First-principles data

Crystal & Symmetry & Functional & Result \\
\hline
YRh3Al & Pm-3m & PET-OMAD-S (machine-learned potential) & unit cell volume (Z = 1) 88.24 Å³ \\
W$_{3}$Rh & Immm, #71 & r2SCAN meta-GGA & conventional cell volume 123.9 Å³; number of formula units Z 2 \\
Mn2Pt2SnSb & R3m & PET-OMat-S (machine-learned potential) & volume of the conventional unit cell (hexagonal axes) 359.7 Å³; number of atoms in the cell 18; volume per atom 19.98 Å³ \\
Ba$_{3}$Al$_{3}$N$_{5}$ & P$\bar{1}$, #2 & r2SCAN meta-GGA & volume of the conventional unit cell (22 atoms) 356.4 Å³ \\
Sc$_{3}$As$_{2}$S & P$\bar{3}$m1, #164 & r2SCAN meta-GGA & conventional cell volume 117.6 Å³; number of atoms in the cell 6 \\
Pt$_{2}$Ni$_{2}$GeSi & P3m1, #156 & DFT (PBEsol) & unit cell volume (6 atoms) 82.23 Å³ \\
MgZnLa$_{2}$Sn$_{2}$ & Immm, #71 & DFT (PBEsol) & volume of the conventional unit cell 318.6 Å³; number of formula units Z 2 \\
YAgS2 & Pmm2 & r2SCAN meta-GGA & volume of the conventional unit cell (4 atoms) 84.38 Å³; volume per atom 21.10 Å³ \\
D03 Fe$_{3}$Ga & Fm$\bar{3}$m, #225 & r2SCAN meta-GGA & unit cell volume (16 atoms) 194.6 Å³ \\
AgCd$_{2}$AlS$_{4}$ & I$\bar{4}$2m, #121 & HSE06 hybrid DFT & unit cell volume (Z = 2) 375.0 Å³; volume per atom 23.44 Å³ \\
Cs$_{4}$CuBr$_{3}$ & Cmmm, #65 & BLYP+SOC & volume of the unit cell 877.2 Å³; number of formula units Z 2 \\
FeCoAl & I4mm, #107 & BEEF-vdW & unit cell volume (6 atoms) 71.99 Å³ \\